First-principles data

[r2SCAN+rVV10] monoclinic palladium sulfite [P2₁/m]: magnetic moment per formula unit = 0.00 μB
[r2SCAN+rVV10] monoclinic CBi₂ [P2/m]: net magnetic moment = 0.00 μB/formula unit
[r²SCAN] CeFe8Co4 [I4/mmm]: net moment per formula unit = 27.48 μB
[r²SCAN] orthorhombic Ca₃ZrO₅ [Pnnm]: net magnetic moment = 0.00 μB per formula unit
[r²SCAN] Sb2Si2O7 [Fdd2]: magnetic moment per formula unit = 0.00 μB
[HSE] tetragonal UCuP₂ [I4/mmm]: net magnetic moment = 1.98 μB per formula unit
[GGA-PBEsol] TiBe12 [I4/mmm]: total spin moment = 0.00 μB per formula unit
[r²SCAN] monoclinic Mn₃FeB₄ [Pm]: net magnetic moment = 8.23 μB/formula unit